First-principles data

PET-MAD-S 1.6 (machine-learned potential) predicts that GaAl4As5 in I-4 has a lowest zone-centre optic mode frequency (negative when imaginary) of 105.0 cm-1, a κ<sub>l</sub>,avg (300 K) of 41.75 W/(m·K), an in-plane (⊥ c) lattice thermal conductivity at 300 K of 42.52 W/(m·K), a lattice thermal conductivity parallel to c (300 K) of 40.21 W/(m·K) and an average κ<sub>L</sub> at 300 K (isotopically pure) of 42.22 W/(m·K).